[r2SCAN] hexagonal Sr2AgPdAu8 [P-6m2, No. 187]: atomic volume = 21.0 Å³ per atom
[r2SCAN] tetragonal Ca6MgAg [I4/mmm, No. 139]: atomic volume = 35.5 Å³ per atom